Computed values

the V-Cr-Rh compound VCr5Rh6 (Immm, #71) was studied in r²SCAN, where its hull distance equals 15 meV per atom, its atomization energy per atom equals 4.76 eV/atom, its Fermi-level density of states equals 0.91 per eV per atom, its Sommerfeld parameter γ from the bare DOS at EF equals 25.8 mJ/(mol K²) and its ρ equals 9.44 g/cc. Sr3Rh4Ge4 (strontium rhodium germanide) (I-43m, #217) was studied in r²SCAN, where its hull distance equals 11 meV per atom, its atomization energy per atom equals 4.67 eV/atom, its Fermi-level density of states equals 0.42 per eV per atom, its Sommerfeld parameter γ from the bare DOS at EF equals 10.9 mJ/(mol K²) and its ρ equals 7.00 g/cc. Ag2CuPTe4 (I-4) was studied in r2SCAN+rVV10, where its hull distance equals 88 meV per atom, its atomization energy per atom equals 2.99 eV/atom, its Fermi-level density of states equals 0.013 per eV per atom, its Sommerfeld parameter γ from the bare DOS at EF equals 0.24 mJ/(mol K²), its ρ equals 6.04 g/cc and its SOC-corrected formation energy equals 0.021 eV/atom. SrAu6Ge4 (strontium gold germanide) (I-42m, #121) was studied in r²SCAN, where its hull distance equals 127 meV per atom, its atomization energy per atom equals 3.58 eV/atom, its Fermi-level density of states equals 0.24 per eV per atom, its Sommerfeld parameter γ from the bare DOS at EF equals 6.2 mJ/(mol K²), its ρ equals 11.21 g/cc and its SOC-corrected formation energy equals -0.147 eV/atom. Within r²SCAN, the Mg-Pd-Cu-Au compound MgPdCuAu (Pmmm, #47) is found to have a hull distance of 0.0 meV per atom, an atomization energy per atom of 3.74 eV/atom, a Fermi-level density of states of 0.19 per eV per atom, a Sommerfeld parameter γ from the bare DOS at EF of 1.80 mJ/(mol K²), a ρ of 10.91 g/cc and a SOC-corrected formation energy of -0.461 eV/atom. Within r²SCAN, the Hf-Nb-Bi compound Hf6NbBi2 (P-62m, #189) is found to have a hull distance of 47 meV per atom, an atomization energy per atom of 5.56 eV/atom, a Fermi-level density of states of 0.78 per eV per atom, a Sommerfeld parameter γ from the bare DOS at EF of 16.65 mJ/(mol K²), a ρ of 12.92 g/cc and a SOC-corrected formation energy of -0.076 eV/atom. Within r²SCAN, V4GaGeC2 (P-6m2, #187) is found to have a hull distance of 2 meV per atom, an atomization energy per atom of 5.64 eV/atom, a Fermi-level density of states of 0.43 per eV per atom, a Sommerfeld parameter γ from the bare DOS at EF of 8.08 mJ/(mol K²) and a ρ of 6.54 g/cc. Within r²SCAN, the Ba-Pt-Ag compound Ba2PtAg2 (C2/m, #12) is found to have a hull distance of 62 meV per atom, an atomization energy per atom of 3.57 eV/atom, a Fermi-level density of states of 0.44 per eV per atom, a Sommerfeld parameter γ from the bare DOS at EF of 5.15 mJ/(mol K²), a ρ of 7.38 g/cc and a SOC-corrected formation energy of -0.445 eV/atom.